Simulation summary

formula, space group, theory, energy above the ground-state hull [meV per atom], cohesive energy Ec [eV/atom], density [g/cm3]
Ca3Si2As4, C2/c, r²SCAN, 9, 3.99, 3.65